Computed values

Within r2SCAN, ZrCu2Be2Al (space group #65) is found to have a formation energy of -0.3 eV/atom.